{"formula": "Ni4TiHf3Ge4", "sg": "P-43m, no. 215", "xc": "r2SCAN", "magnetic moment [μB per formula unit]": 0.00}
{"formula": "Pb4Fe2RuIrSr2", "sg": "C222, no. 21", "xc": "PBEsol", "remark": "another spin order may be lower", "net magnetic moment [μB/formula unit]": 4.74}
{"formula": "CaNi2O(PO4)2", "sg": "Pnma", "xc": "r2SCAN+U", "magnetic moment [μB per formula unit]": 2.00}
{"formula": "WMn3O6", "sg": "R3, no. 146", "xc": "r2SCAN", "M_tot per f.u. [Bohr magnetons]": 0.00}
{"formula": "AlZnAg2", "sg": "Pmm2, no. 25", "xc": "r2SCAN", "magnetic moment [μB/formula unit]": 0.00}
{"formula": "HFeO2", "sg": "P-1, no. 2", "xc": "r2SCAN", "net moment per formula unit [μB]": 0.00}
{"formula": "MgRuSi", "sg": "P4/nmm", "xc": "r2SCAN", "magnetic moment [μB/formula unit]": 0.00}
{"formula": "W4Ge3", "sg": "P4/nmm, no. 129", "xc": "r2SCAN", "net magnetic moment [μB per formula unit]": 0.00}
{"formula": "AlNi3RbO8", "sg": "R3m, no. 160", "xc": "r2SCAN+rVV10", "total spin moment per formula unit [μB]": 0.00}
{"formula": "LiMnRuO4", "sg": "Imma", "xc": "r2SCAN+U", "net moment [μB/formula unit]": 2.00}
{"formula": "Sn(AsF6)2", "sg": "P213", "xc": "r2SCAN", "magnetic moment per formula unit [μB]": 0.00}
{"formula": "MnO (manganese(II) oxide)", "sg": "I-4m2, no. 119", "xc": "r2SCAN+U", "net moment [μB/formula unit]": 0.00}